Task: estimate the DFT-PBEsol result for SnHgAg₂Se₃S (Cm).
Answer: cell volume (Z = 2) 422.6 Å³ and volume per atom 26.41 Å³

Q: What does PET-OMat-S (machine-learned potential) give for GaAl3Sb4 (R3m)?
A: The cell volume (hexagonal axes) is 724.2 Å³ and the number of formula units Z is 3.

Q: What does MACE-MPA-0 (machine-learned potential) give for NbZrHfVO₈ (I4̄)?
A: The volume of the unit cell (Z = 2) is 268.7 Å³ and the volume per atom is 11.20 Å³.

Q: What does DFT-r2SCAN give for intermetallic Y₂Zn₁₇ (R3̄m)?
A: The conventional cell volume (hexagonal axes) is 880.6 Å³ and the number of formula units Z is 3.

Q: What does DFT-r2SCAN give for Ta₂Ti₄C₅F (C2/m)?
A: The unit-cell volume (Z = 2) is 260.4 Å³.

Task: estimate the DFT-r2SCAN result for NaBa11Nd6Zn36 (Imm2).
Answer: conventional cell volume 2676 Å³ and number of formula units Z 2

Task: estimate the SCAN+rVV10 result for ZnCdSr₂O₂Te₂ (P3m1).
Answer: volume of the conventional unit cell 194.8 Å³ and number of formula units Z 1

Task: estimate the DFT-PBEsol result for palladium nickel phosphide (PdNiP) (P6̄2m).
Answer: cell volume (9 atoms) 110.1 Å³

Q: What does DFT-PBEsol give for intermetallic Mn₅NiCo₆ (Cmmm)?
A: The unit-cell volume is 262.5 Å³, the number of atoms in the cell is 24 and the volume per atom is 10.94 Å³.

Task: estimate the DFT-r2SCAN result for intermetallic NiCu₆ (C2/m).
Answer: unit cell volume (14 atoms) 158.1 Å³

Task: estimate the DFT-r2SCAN result for SiSn (P4₁22).
Answer: unit cell volume 215.6 Å³, number of atoms in the cell 8 and volume per atom 26.95 Å³

Q: What does DFT-PBEsol give for iron ruthenium silicide (FeRu₅Si₄) (P4/mmm) (remark: not the ground state)?
A: The cell volume (Z = 1) is 123.9 Å³.

Task: estimate the DFT-r2SCAN result for Rb3Cu8S6 (C2/m).
Answer: unit cell volume (Z = 2) 652.8 Å³

Task: estimate the SevenNet-0 (machine-learned potential) result for T1-phase NaNbO3 (Cmcm).
Answer: unit cell volume 494.4 Å³ and number of atoms in the cell 40

Q: What does revPBE give for CuSe3Br (Pmna) (remark: it relaxed far from the starting structure)?
A: The cell volume (20 atoms) is 613.4 Å³.

Task: estimate the DFT-PBEsol result for intermetallic Mg₃Ni₂PdGa₃ (P6̄).
Answer: conventional cell volume 133.7 Å³ and number of atoms in the cell 9